Calculated properties

According to r2SCAN with hybrid band edges, amorphous Y0.7Al0.3O1.09N0.27 on monolayer WS2 (remark: a learned potential made the glass; this method failed its lab check) has an E$_{c}$(Y$_{0.7}$Al$_{0.3}$O$_{1.09}$N$_{0.27}$) - E$_{c}$(WS$_{2}$) of 2.818 eV and an E$_{v}$(WS$_{2}$) - E$_{v}$(Y$_{0.7}$Al$_{0.3}$O$_{1.09}$N$_{0.27}$) of -0.444 eV. At the r2SCAN+rVV10 with HSE06 band edges level, hexagonal AcCl$_{3}$(10$\bar{1}$0) with a cubic Cu(111) overlayer (remark: this method failed a lab check: a barrier's change between two metals on one substrate) shows a barrier height Φ$_{Bn}$ of 2.10 eV and a barrier height Φ$_{Bp}$ of 4.17 eV. According to HSE06, N in place of Si at the interface of C49-TiSi2(010) on Si(001) (1.69×10¹⁴ per cm²) (remark: another sort of site lies lower; an idealized interface; the same calculation in r2SCAN failed its lab check) has an electron injection barrier at the contact of 0.54 eV and a hole barrier height of 0.61 eV. At the r²SCAN level, Te substituting for Ge or Si at the NiSi$_{0.5}$Ge$_{0.5}$(10$\bar{1}$)/Si$_{0.5}$Ge$_{0.5}$(111) interface (1.88×10¹⁴ cm⁻²) (remark: an idealized interface; this method failed its lab check) shows an electron injection barrier at the contact of 0.28 eV and a hole barrier height of 0.32 eV.